Simulation summary

| compound | space group | method | result |
|---|---|---|---|
| Pt-Pd-Ni compound Pt$_{3}$PdNi$_{4}$ | P4mm, #99 | optB88-vdW | magnetic moment 4.02 μB/formula unit |
| ScNi2Rh | P4/mmm | r2SCAN | magnetic moment per formula unit 1.14 μB |
| CaTeO$_{3}$ | Pnma, #62 | r2SCAN | net magnetic moment 0.00 μB per formula unit |
| barium molybdenum oxide Ba$_{3}$MoO$_{6}$ | P2$_{1}$/c, #14 | r2SCAN | total magnetic moment per formula unit 0.00 μB |